With r2SCAN+rVV10, we obtain for copper trifluoride (CuF3) (C2/m) a cell volume of 189.0 Å³ and a number of atoms in the cell of 16. With MACE-MPA-0 (machine-learned potential), we obtain for C1 Ta1 Ti1 (R3m) a cell volume (hexagonal axes) of 121.4 Å³ and a number of formula units Z of 3. Calculations on 3R-niobium(IV) sulfide with optB88-vdW yield a cell volume (hexagonal axes, Z = 3) of 178.7 Å³. Calculations on O8 Sc1 Ta2 Y1 (P2) with MACE-MPA-0 (machine-learned potential) yield a cell volume (12 atoms) of 151.2 Å³. Calculations on Be4 Cd1 Te5 (I-4) with HSEsol yield a cell volume of 477.8 Å³ and a number of formula units Z of 2. With PET-OMat-S (machine-learned potential), we obtain for Ba2 Hf1 O6 Zr1 (P4/mmm) a cell volume of 150.1 Å³, a number of formula units Z of 1 and a volume per atom of 15.01 Å³. Calculations on Ge2 Si4 Ta1 Ti2 (C2) with HSE06 yield a cell volume (Z = 2) of 262.4 Å³. Calculations on Na5BaBr7 (Cmcm) with r2SCAN+rVV10 yield a cell volume (52 atoms) of 1454 Å³ and a volume per atom of 27.96 Å³. Calculations on As1 Cu2 P1 Si2 Ti2 (P4mm) with HISS+SOC yield a cell volume (8 atoms) of 110.9 Å³. With PET-OMat-S (machine-learned potential), we obtain for Ga1 Mn1 Ni1 Pt1 (F-43m) a cell volume of 219.5 Å³ and a number of formula units Z of 4. Calculations on Mg1 Pd2 Zr1 (Fm-3m) with LDA yield a cell volume of 264.7 Å³ and a number of formula units Z of 4. Calculations on Al1 In4 P5 (I-4m2) with GAM yield a cell volume of 499.5 Å³, a number of atoms in the cell of 20 and a volume per atom of 24.98 Å³. With r2SCAN+U, we obtain for Ti8O13 (R-3) a cell volume (hexagonal axes) of 759.2 Å³ and a number of formula units Z of 3. Calculations on N9 O1 Si5 Y3 (Pbcm) with SevenNet-0 (machine-learned potential) yield a cell volume (Z = 4) of 874.8 Å³. Calculations on Ba3 Ca1 N2 Sb2 Sr2 (Fmmm) with PBEsol yield a cell volume of 1152 Å³ and a number of formula units Z of 4. With HSE06, we obtain for lead bismuth oxyiodide (PbBiO2I) (P4/mmm) a cell volume (Z = 2) of 225.5 Å³ and a volume per atom of 22.55 Å³. With MACE-MPA-0 (machine-learned potential), we obtain for L12 FeNi3 (Pm-3m) a cell volume (4 atoms) of 44.64 Å³. Calculations on Ce1 P12 Ru4 (Im-3) with r2SCAN yield a cell volume (34 atoms) of 523.6 Å³. Calculations on UZrC2 (R-3m) with r2SCAN yield a cell volume (hexagonal axes, Z = 3) of 171.7 Å³. With r2SCAN, we obtain for magnesium thioaluminate (MgAl2S4) (Imma) a cell volume (Z = 4) of 519.1 Å³ and a volume per atom of 18.54 Å³. With r2SCAN+rVV10, we obtain for As4 In5 P1 (I4/m) a cell volume of 444.0 Å³ and a number of formula units Z of 2. Calculations on Mg7 Mo16 O56 Pt1 (P1) with HSE06 yield a cell volume of 1306 Å³ and a number of formula units Z of 1. With r2SCAN+D3(BJ), we obtain for Pt1 S1 Te1 (P3m1) a cell volume (Z = 1) of 62.34 Å³. Calculations on Li2 Mg1 Sn1 Te4 (I-4) with r2SCAN yield a cell volume (16 atoms) of 529.6 Å³.